Computed values

Formula  Space group  Functional  Result
Bi<sub>2</sub>Te<sub>3</sub> (dibismuth tritelluride)  R-3m, rhombohedral  vdW-DF-C09  unit cell volume (hexagonal axes, 15 atoms) 517.0 Å³
copper silver bromide CuAgBr<sub>2</sub>  R3m, rhombohedral  PET-OMat-S (machine-learned potential)  cell volume (hexagonal axes, Z = 3) 321.4 Å³
MgZnGeO<sub>4</sub>  Imma, orthorhombic  r²SCAN  volume of the conventional unit cell (28 atoms) 284.8 Å³
Sr2PbO3  Immm  GGA-PBEsol  volume of the unit cell 207.1 Å³; number of atoms in the cell 12; volume per atom 17.26 Å³
hexagonal tungsten monocarbide  P-6m2, hexagonal  GGA-PBEsol  cell volume V 20.64 Å³; number of atoms in the cell 2
barium nickel indium oxide BaNiInO<sub>4</sub>  P2<sub>1</sub>, monoclinic  r2SCAN+U  cell volume V 242.9 Å³; number of atoms in the cell 14
intermetallic PtGa<sub>2</sub>  I4/mcm, tetragonal  GGA-PBE  unit cell volume (12 atoms) 204.1 Å³
indium gold oxide InAu<sub>3</sub>O<sub>2</sub>  Pmma, orthorhombic  GGA-PBEsol  unit cell volume (12 atoms) 222.7 Å³; volume per atom 18.56 Å³
rocksalt lead monoselenide  -  LAK  unit cell volume (Z = 4) 253.4 Å³
BSe  R-3m  DFT-LDA  unit cell volume (hexagonal axes, Z = 6) 186.9 Å³; volume per atom 15.58 Å³
rhombohedral silver tantalate  R3c, rhombohedral  SCAN  unit cell volume (hexagonal axes) 360.9 Å³; number of atoms in the cell 30
lanthanum titanium tantalum oxide LaTiTaO<sub>6</sub>  P312, trigonal  MACE-MPA-0 (machine-learned potential)  unit cell volume (9 atoms) 124.2 Å³; volume per atom 13.80 Å³